AlIn4P3As2 (#160) by DFT-PBEsol => unit cell volume (hexagonal axes) 761.8 Å³, number of formula units Z 3, volume per atom 25.39 Å³
magnesium oxide MgO by DFT-r2SCAN => cell volume (Z = 4) 74.67 Å³, volume per atom 9.333 Å³
copper palladium oxide CuPdO2 (#53) by r2SCAN+U => unit cell volume 92.80 Å³, number of atoms in the cell 8, volume per atom 11.60 Å³
Fe2MnGa intermetallic (#225) by vdW-DF-cx => cell volume V 177.6 Å³, number of formula units Z 4
W7Mo intermetallic (#115) by GFN1-xTB (tight binding) => volume of the unit cell 142.4 Å³, number of formula units Z 1
ReFeAs (P-62m) by DFT-PBE => volume of the unit cell 118.7 Å³, number of formula units Z 3, volume per atom 13.19 Å³
lithium palladium hydride Li3Pd2H7 (#139) by DFT-r2SCAN => unit cell volume (24 atoms) 198.7 Å³, volume per atom 8.280 Å³
barium ruthenium phosphide BaRuP (#129) by optB86b-vdW => unit cell volume (Z = 2) 158.5 Å³
TaCoGa2 (Cmcm) by vdW-DF2 => cell volume V (Z = 4) 246.5 Å³
SnSi3O8 (#12) by DFT-PBEsol => cell volume V 212.3 Å³, number of atoms in the cell 24, volume per atom 8.846 Å³
cobalt palladium silicide CoPd2Si6 (#71) by DFT-PBEsol => conventional cell volume 261.6 Å³, number of formula units Z 2
ScSi2NbO8 (I-4m2) by DFT-r2SCAN => conventional cell volume 249.8 Å³, number of atoms in the cell 24, volume per atom 10.41 Å³
Cu2Zn3Ga2 (Ibam) by DFT-r2SCAN => volume of the unit cell (Z = 4) 393.7 Å³
ZnZrO2Se (P4/mmm) by MACE-MPA-0 (machine-learned potential) => unit cell volume 93.31 Å³, number of atoms in the cell 5
defect chalcopyrite Ga2CdS4 (#82) by MACE-MPA-0 (machine-learned potential) => conventional cell volume (14 atoms) 330.6 Å³
rubidium sodium iron oxide RbNaFeO3 (#63) by r2SCAN+U => cell volume V (24 atoms) 346.1 Å³
zirconium iodide ZrI3 (#193) by r2SCAN+D4 => cell volume 313.6 Å³, number of atoms in the cell 8, volume per atom 39.20 Å³
YCd intermetallic (#221) by DFT-PBEsol => unit-cell volume (2 atoms) 50.28 Å³, volume per atom 25.14 Å³
Al2InP2As (#44) by DFT-PBEsol => cell volume 272.7 Å³, number of formula units Z 2
neodymium iridium boride NdIr2B2 (#70) by DFT-PBE => unit-cell volume 607.6 Å³, number of atoms in the cell 40
InScNa2I4Br2 (#2) by DFT-r2SCAN => unit cell volume (Z = 1) 373.5 Å³
rock-salt LaN (Fm-3m) by PET-OMat-S (machine-learned potential) => conventional cell volume (Z = 4) 149.5 Å³
cubic double perovskite MgSr2TeO6 by DFT-r2SCAN => unit-cell volume 497.2 Å³, number of atoms in the cell 40
WMoO2S2 (P-6m2) by DFT (LDA) => unit cell volume (6 atoms) 83.82 Å³, volume per atom 13.97 Å³